Within r²SCAN+rVV10, CsLiCdO2 in C2/m is found to have a volume of the unit cell (20 atoms) of 332.5 Å³ and a volume per atom of 16.62 Å³.